First-principles data

At the PET-OMat-S+D3(BJ) (machine-learned potential) level, ruthenium tetraoxide (#15) shows a volume of the unit cell of 313.1 Å³ and a number of formula units Z of 4.
At the PBEsol level, YSc₄N₅ (#12) shows a unit cell volume (20 atoms) of 235.9 Å³ and a volume per atom of 11.79 Å³.
At the SevenNet-l3i5 (machine-learned potential) level, Ca₂MgV₂O₈ (#166) shows a unit-cell volume (hexagonal axes) of 510.0 Å³ and a number of formula units Z of 3.
According to AM05, Ca₂PI (#156) has a unit cell volume (Z = 1) of 128.9 Å³ and a volume per atom of 32.23 Å³.